Simulation summary

At the r2SCAN+rVV10 level, Zn₇Sb₂ (#166) shows a volume of the conventional unit cell (hexagonal axes) of 513.3 Å³ and a number of atoms in the cell of 27.